DFT results

Calculations on CuMn₃N [P4̄m2, #115] with DFT (r2SCAN) yield a heat of formation of -0.33 eV atom⁻¹. With PET-MAD-S 1.6 (machine-learned potential), we obtain for Pd₂TaTi [P4mm, #99] a heat of formation of -0.44 eV atom⁻¹. With DFT (r2SCAN), we obtain for Au₄Th [C2/m, #12] a heat of formation of -0.57 eV atom⁻¹. Calculations on Pd₂SrZn₄ [P4₂/mnm, #136] with DFT (r2SCAN) yield a heat of formation of -0.50 eV atom⁻¹. Calculations on Al₅NP₄ [Imm2, #44] with DFT (LDA) (remark: doubtful: it includes the strain energy of another functional's geometry) yield a heat of formation of -0.72 eV atom⁻¹. With DFT (r2SCAN), we obtain for Ba3ZrTi2N6 [Pmmn] a heat of formation of -1.52 eV atom⁻¹. Calculations on Ag₃Br₂F₆Pu [C2/m, #12] with r2SCAN+U yield a heat of formation of -2.02 eV atom⁻¹. With DFT (r2SCAN), we obtain for ScZr2Al3 [Imma] a heat of formation of -0.47 eV atom⁻¹. Calculations on In₂S₆Zn₃ [P3m1, #156] with DFT-PBEsol yield a heat of formation of -0.65 eV atom⁻¹. Calculations on Co₂GePt₂Si₃ [Pm, #6] with DFT (r2SCAN) yield a heat of formation of -0.53 eV atom⁻¹. With DFT-PBEsol, we obtain for GeLa₂Ni₃ [P6̄m2, #187] a heat of formation of -0.49 eV atom⁻¹. With DFT (r2SCAN), we obtain for Ca₂Na₃O₆Ta [C2/m, #12] a heat of formation of -2.76 eV atom⁻¹. With AM05, we obtain for ordered PbS₀.₈Se₀.₂ [C2/m, #12] (remark: doubtful: it includes the strain energy of another functional's geometry) a heat of formation of -0.51 eV atom⁻¹. With hybrid DFT (HSE06), we obtain for In4NSb3 [Pmm2] a heat of formation of 0.04 eV atom⁻¹. Calculations on Ba₈NiPd₂ [C2/m, #12] with r2SCAN+rVV10 yield a heat of formation of -0.16 eV atom⁻¹. With r2SCAN+rVV10, we obtain for SrYAuTe3 [P21/m] a heat of formation of -1.38 eV atom⁻¹. With r2SCAN+rVV10, we obtain for Cd₄GeSe₆ [Cc, #9] a heat of formation of -0.61 eV atom⁻¹. Measurements on PtS (P42/mmc) find a formation enthalpy of -81.6 kJ/mol (cooperite). Calculations on cooperite (PtS) with DFT (LDA) yield a heat of formation of -0.49 eV atom⁻¹. Calculations on GaMg₂Pd₃ [P3̄m1, #164] with r2SCAN+SOC yield a heat of formation of -0.72 eV atom⁻¹. Calculations on BNb₂S MAX phase with DFT (r2SCAN) yield a heat of formation of -1.02 eV atom⁻¹. With r2SCAN+U+rVV10, we obtain for NiMnI4 [R-3m] a heat of formation of -0.56 eV atom⁻¹. With DFT (LDA), we obtain for Mg5HgO6 [P-3m1] (remark: doubtful: it includes the strain energy of another functional's geometry) a heat of formation of -2.40 eV atom⁻¹. With DFT (r2SCAN), we obtain for Hg7Se2Te5 [R3m] a heat of formation of -0.20 eV atom⁻¹. With DFT (LDA), we obtain for BeCd₄Te₅ [I4̄, #82] (remark: doubtful: it includes the strain energy of another functional's geometry) a heat of formation of -0.33 eV atom⁻¹.